Calculated properties

Q: What does r2SCAN with HSE06 band edges give for a gallium vacancy defect (Vac<sub>Ga</sub>) in La<sub>2</sub>GaN<sub>3</sub> (#15) (remark: further charges may be stable)?
A: The (3+/3−) thermodynamic transition level above the valence band edge is 1.19 eV and the (3+/3−) thermodynamic transition level below the conduction band edge is 1.44 eV.

Task: estimate the r2SCAN+rVV10 result for Sc<sub>6</sub>C<sub>2</sub>I<sub>11</sub> (#2).
Answer: ΔE<sub>hull</sub> 0.0 meV/atom, cohesion energy 4.30 eV per atom, mass per unit volume 4.78 g cm⁻³ and formation energy with SOC -1.298 eV per atom

Q: What does r2SCAN give for Zr<sub>12</sub>AgIn<sub>3</sub> (#123)?
A: The N(E<sub>F</sub>) is 0.95 per eV per atom.

Task: estimate the PBEsol result for a (10-10)-oriented surface of Ta<sub>2</sub>Nb (#164) (16.1 Å thick film).
Answer: spectral absorptance of the suspended film at a wavelength of 193 nm 21.71 %

Task: estimate the r2SCAN with HSE06 band edges result for magnesium replacing lithium (Mg<sub>Li</sub>) in Li<sub>2</sub>W<sub>2</sub>O<sub>7</sub> (#2) (2i position, fractional coordinates 0.14, 0.5, 0.77) (remark: further charges may be stable).
Answer: N<sub>unpaired</sub> (q = +1) 0.00 and N<sub>unpaired</sub> (q = 0) 1

Task: estimate the r2SCAN+U result for ZnWF<sub>6</sub> (#148).
Answer: principal component of the electric field gradient at the zinc site -0.69 ×10²¹ V/m², η of the EFG at Zn 0.00, Zn NQCC (absolute value) 2.04 MHz, highest Zn NQR frequency 0.611 MHz, principal component of the electric field gradient at the tungsten site 32.4 ×10²¹ V/m² and η of the EFG at W 0.00

Task: estimate the r2SCAN result for monoclinic PuTh2Na3N6 (#12).
Answer: V/N 15.9 A^3/atom

Task: estimate the r2SCAN result for NaCuSe3 (C2/c).
Answer: electron occupation of the 3d subshell per copper atom 9.6, occupied Cu 3d band centre relative to E<sub>F</sub> -2.94 eV, electron occupation of the 4p subshell per selenium atom 4.5 and occupied Se 4p band centre relative to E<sub>F</sub> -3.13 eV

Q: What does r2SCAN+U give for a (211)-oriented surface of inverse spinel NiFe<sub>2</sub>O<sub>4</sub> (#74) (remark: may be polar)?
A: The specific surface energy is 1.64 J m-2.

Q: What does r2SCAN give for ZrSi2-type HfSi<sub>2</sub>?
A: The CIE 1976 lightness is 78, the color coordinate a* is -1, the CIELAB b* (+ yellow, − blue) is 1 and the CIE 1976 a,b chroma is 1.

Task: estimate the r2SCAN result for Sc2Ir4AlSi3 (P-4m2).
Answer: principal component of the electric field gradient at the scandium site 1.93 ×10²¹ V/m², η of the EFG at Sc 0.24, Sc NQCC (absolute value) 10.3 MHz, highest Sc NQR frequency 2.19 MHz, principal component of the electric field gradient at the aluminum site -0.70 ×10²¹ V/m² and η of the EFG at Al 0.00

Task: estimate the r2SCAN result for SmCoGe (#62).
Answer: modulus of elasticity in shear 50.7 GPa, Young's modulus 122 GPa, Poisson's ratio σ 0.20, mass per unit volume 8.42 g cm⁻³, bulk modulus of elasticity 61.7 GPa and universal elastic anisotropy index 1.5

Q: What does r2SCAN give for La<sub>6</sub>PdAg<sub>5</sub> (#65)?
A: The lanthanum 5d density of states at the Fermi energy per eV per lanthanum atom is 1.06, the lanthanum 4f density of states at the Fermi energy per eV per lanthanum atom is 0.13, the palladium 4d density of states at the Fermi energy per eV per palladium atom is 0.18 and the silver 4d density of states at the Fermi energy per eV per silver atom is 0.070.

Task: estimate the MVS result for ZrB12 (Fm-3m).
Answer: theoretical VBM–CBM gap 0.00 eV
In experiments on it, the band gap is 0 eV (a metal, no gap).

Task: estimate the r2SCAN+rVV10 result for KBe<sub>2</sub>ScCl<sub>8</sub> (#148).
Answer: nearest-neighbour Be–Cl distance 1.93 Å, nearest-neighbour Sc–Cl distance 2.49 Å and nearest-neighbour K–Cl distance 3.47 Å

Task: estimate the r2SCAN result for ScMoAl<sub>2</sub> (#71).
Answer: C<sub>11</sub> 180 GPa, C<sub>12</sub> 108 GPa, C<sub>13</sub> 111 GPa, C<sub>22</sub> 218 GPa, C<sub>23</sub> 68.0 GPa and C<sub>33</sub> 191 GPa

Task: estimate the r2SCAN result for Y3Zn8 (Immm).
Answer: V/N 19.0 A^3/atom

Q: What does r2SCAN+rVV10 give for Pm-3m SmRh(110) on I4/mcm CoSn2(101)?
A: The work of separation W<sub>sep</sub> is 2.34 J m-2, the shortest nearest-neighbour distance across the interface is 2.58 Å and the work function difference (film minus the substrate) is -0.92 eV.

Q: What does r2SCAN+rVV10 give for a Rh(001) coating on delafossite-structured PdCoO<sub>2</sub>(01−11)?
A: The work of separation W<sub>sep</sub> is 2.73 J m-2, the interfacial work of adhesion (bounded above by 2γ of the metal) is 2.73 J m-2, the angle of contact is 96 deg and the interfacial distance is 1.45 Å.

Q: What does r2SCAN with HSE06 band edges give for Cs vacancy in CsNa8B21O36 (I-4) (remark: further charges may be stable)?
A: The N<sub>unpaired</sub> (q = 0) is 1 and the N<sub>unpaired</sub> (q = -1) is 0.00.

Task: estimate the PBEsol result for NiGe<sub>2</sub> (#140).
Answer: ρλ product along [001] 11.00 10⁻¹⁶ Ω m²

Task: estimate the r2SCAN+rVV10 with HSE06 band edges result for the barium self-interstitial (Ba<sub>i</sub>) in Ba<sub>2</sub>CaBi<sub>2</sub> (#36) (remark: further charges may be stable).
Answer: N<sub>unpaired</sub> (q = +2) 0.00 and N<sub>unpaired</sub> (q = +1) 1

Task: estimate the HSE06 result for VN<sub>2</sub>F<sub>4</sub> (#10).
Answer: theoretical direct gap E<sub>g</sub>^dir 4.15 eV

Task: estimate the r2SCAN+rVV10 result for Ba<sub>2</sub>BiAs<sub>2</sub> (#65).
Answer: mean interband ε″ (800–2500 nm) 6.8